We ran GGA-PBEsol on A15 Mo3Pt (Pm-3n) and found that its unit-cell volume is 121.8 Å³ and its number of atoms in the cell is 8.